{"formula": "monoclinic HfSe₃(10-1)/cubic InP(110) interface", "xc": "r2SCAN+rVV10 with HSE06 band edges", "valence offset (film less substrate) [eV]": 1.42, "conduction offset (film less substrate) [eV]": 0.87}
{"formula": "cubic BeSe(110)/cubic K₂Se(111) interface", "xc": "r2SCAN+rVV10 with HSE06 band edges", "valence offset (film less substrate) [eV]": -2.32, "conduction offset (film less substrate) [eV]": -1.94}
{"formula": "P3221 SiO2(10-10) on Pmc21 AlGaN2(100) [wurtzite (11-20)]", "xc": "r2SCAN+rVV10 with HSE06 band edges", "valence offset (film less substrate) [eV]": -2.66, "conduction offset (film less substrate) [eV]": 0.82}
{"formula": "wurtz-stannite Cu₂HgSiSe₄(010)/orthorhombic BaZnOS(001) interface", "xc": "r2SCAN+rVV10 with HSE06 band edges", "valence offset (film less substrate) [eV]": -0.05, "conduction offset (film less substrate) [eV]": -2.39}
{"formula": "cubic LaN(100)/perovskite YScO₃(100) interface", "xc": "r2SCAN+rVV10 with HSE06 band edges", "valence offset (film less substrate) [eV]": 2.91, "conduction offset (film less substrate) [eV]": -2.75}
{"formula": "monoclinic ZnV₂O₆(10-1)/tetragonal XeF₂(110) interface", "xc": "r2SCAN+rVV10 with HSE06 band edges", "valence offset (film less substrate) [eV]": 0.03, "conduction offset (film less substrate) [eV]": -0.27}
{"formula": "orthorhombic RuSb₂(010)/cubic GaSb(110) interface", "xc": "r2SCAN+rVV10 with HSE06 band edges", "valence offset (film less substrate) [eV]": -0.61, "conduction offset (film less substrate) [eV]": -0.70}
{"formula": "orthorhombic RuP₂(101)/SnSe(010) [Cmcm] interface", "xc": "r2SCAN+rVV10 with HSE06 band edges", "valence offset (film less substrate) [eV]": -0.37, "conduction offset (film less substrate) [eV]": 0.18}
{"formula": "tetragonal LaOBr(001)/tetragonal Sr₄P₂O(001) interface", "xc": "r2SCAN+rVV10 with HSE06 band edges", "valence offset (film less substrate) [eV]": -3.84, "conduction offset (film less substrate) [eV]": -0.720}
{"formula": "half-Heusler YNiSb(110)/cubic CsH(110) interface, lattice match 2", "xc": "r2SCAN+rVV10 with HSE06 band edges", "valence offset (film less substrate) [eV]": 2.95, "conduction offset (film less substrate) [eV]": 0.126}
{"formula": "Fm-3m SrF2(110) on Ia-3 Ho2O3(110)", "xc": "r2SCAN+rVV10 with HSE06 band edges", "remark": "4f levels left out", "valence offset (film less substrate) [eV]": -3.05, "conduction offset (film less substrate) [eV]": 0.48}
{"formula": "orthorhombic TlF(100)/orthorhombic Rh₂O₃(100) interface", "xc": "r2SCAN+rVV10 with HSE06 band edges", "valence offset (film less substrate) [eV]": -1.42, "conduction offset (film less substrate) [eV]": -0.49}
{"formula": "orthorhombic Sr₃GeO(010)/monoclinic ScTaO₄(010) interface", "xc": "r2SCAN+rVV10 with HSE06 band edges", "valence offset (film less substrate) [eV]": 4.97, "conduction offset (film less substrate) [eV]": -0.165}
{"formula": "I4/mmm Sr2TiO4(001) on I4/mmm BaO2(001)", "xc": "r2SCAN+rVV10 with HSE06 band edges", "valence offset (film less substrate) [eV]": -0.00551, "conduction offset (film less substrate) [eV]": -0.328}
{"formula": "F-43m TmNiSb(110) on F-43m GaAs(110)", "xc": "r2SCAN+rVV10 with HSE06 band edges", "remark": "4f levels left out", "valence offset (film less substrate) [eV]": 0.289, "conduction offset (film less substrate) [eV]": -0.634}
{"formula": "trigonal CaO₂H₂(0001)/rhombohedral Cs₂O(0001) interface, lattice match 2", "xc": "r2SCAN+rVV10 with HSE06 band edges", "valence offset (film less substrate) [eV]": -3.82, "conduction offset (film less substrate) [eV]": 0.0540}
{"formula": "ε-GaSe(0001)/hexagonal ZnO(0001)A interface", "xc": "r2SCAN+rVV10 with HSE06 band edges", "valence offset (film less substrate) [eV]": 1.32, "conduction offset (film less substrate) [eV]": 0.579}
{"formula": "PbFCl-type CaHBr(001)/monoclinic SrNb₂O₆(010) interface", "xc": "r2SCAN+rVV10 with HSE06 band edges", "valence offset (film less substrate) [eV]": 0.391, "conduction offset (film less substrate) [eV]": 1.04}
{"formula": "monazite-type LaVO₄(010)/cubic AlAs(110) interface", "xc": "r2SCAN+rVV10 with HSE06 band edges", "valence offset (film less substrate) [eV]": -3.77, "conduction offset (film less substrate) [eV]": -0.63}
{"formula": "cubic CdSe(100)/cubic InP(100) interface, lattice match 2", "xc": "r2SCAN+rVV10 with HSE06 band edges", "valence offset (film less substrate) [eV]": -0.12}
{"formula": "orthorhombic InBr(110)/orthorhombic La₂TiO₅(100) interface, lattice match 2", "xc": "r2SCAN+rVV10 with HSE06 band edges", "valence offset (film less substrate) [eV]": 3.13, "conduction offset (film less substrate) [eV]": -0.655}
{"formula": "pyrochlore Ca₂Ta₂O₇(100)/tetragonal ZrO₂(001) interface", "xc": "r2SCAN+rVV10 with HSE06 band edges", "valence offset (film less substrate) [eV]": 3.01, "conduction offset (film less substrate) [eV]": 1.03}
{"formula": "tetragonal Sr₂TiO₄(001)/cubic BaSnO₃(100) interface", "xc": "r2SCAN+rVV10 with HSE06 band edges", "valence offset (film less substrate) [eV]": 0.493, "conduction offset (film less substrate) [eV]": 1.44}
{"formula": "Pnma Bi2S3(100) on P63cm YInO3(11-20)", "xc": "r2SCAN+rVV10 with HSE06 band edges", "valence offset (film less substrate) [eV]": 0.86}
{"formula": "rhombohedral BaTiO₃(11-20)/orthorhombic InS(010) interface", "xc": "r2SCAN+rVV10 with HSE06 band edges", "valence offset (film less substrate) [eV]": -2.50, "conduction offset (film less substrate) [eV]": -0.72}
{"formula": "Pnma MoO3(100) on P-4m2 Ga2AsP(100) [zincblende (110)]", "xc": "r2SCAN+rVV10 with HSE06 band edges", "valence offset (film less substrate) [eV]": -2.97, "conduction offset (film less substrate) [eV]": -1.53}
{"formula": "tetragonal Tb₂O₂Te(102)/hexagonal CdS(10-10) interface", "xc": "r2SCAN+rVV10 with HSE06 band edges", "remark": "4f levels left out", "valence offset (film less substrate) [eV]": 1.45, "conduction offset (film less substrate) [eV]": 1.02}
{"formula": "P42/nmc ZrO2(101) on Pmc21 AlInN2(010) [wurtzite (10-10)]", "xc": "r2SCAN+rVV10 with HSE06 band edges", "valence offset (film less substrate) [eV]": -1.57, "conduction offset (film less substrate) [eV]": 1.60}
{"formula": "hexagonal CaP(10-10)/trigonal Ho₂O₂Se(01-11) interface", "xc": "r2SCAN+rVV10 with HSE06 band edges", "remark": "4f levels left out", "valence offset (film less substrate) [eV]": 1.38, "conduction offset (film less substrate) [eV]": -0.56}
{"formula": "rhombohedral AgInO₂(01-12)/cubic Si(110) interface", "xc": "r2SCAN+rVV10 with HSE06 band edges", "valence offset (film less substrate) [eV]": -1.25, "conduction offset (film less substrate) [eV]": -0.75}
{"formula": "cubic NaCl(100)/defect chalcopyrite ZnIn₂Te₄(001) interface, lattice match 2", "xc": "r2SCAN+rVV10 with HSE06 band edges", "valence offset (film less substrate) [eV]": -3.17, "conduction offset (film less substrate) [eV]": 2.07}
{"formula": "trigonal Ag₂BaS₂(0001)/cubic AgCl(111) interface", "xc": "r2SCAN+rVV10 with HSE06 band edges", "valence offset (film less substrate) [eV]": 0.25, "conduction offset (film less substrate) [eV]": -0.12}